Formula & Symmetry & System & Theory & Result \\
\hline
C$_{6}$H$_{5}$NO$_{3}$ & P2$_{1}$/m & P = 4 GPa & HSE06+D3 & longest C–neighbour distance in the first coordination sphere 1.486 Å; relative change in volume ΔV/V$_{0}$ -15.71 % \\
UVC2 & Pnma & +0.75% uniaxial strain along [001] & DFT (r2SCAN) & longest C–neighbour distance in the first coordination sphere 2.449 Å; average strain perpendicular to the loading direction -0.226 % \\
C18H12N2Se2 & P-1 & - & rVV10 & longest C–neighbour distance in the first coordination sphere 1.449 Å \\